Computed values

Q: What does r²SCAN+D3(BJ)-ATM give for Y3LuO8 (space group Cm) (remark: doubtful: it includes the strain energy of another functional's geometry)?
A: The energy of mixing from YO2 and LuO2 in the C2/m structure is 2.858 meV/atom.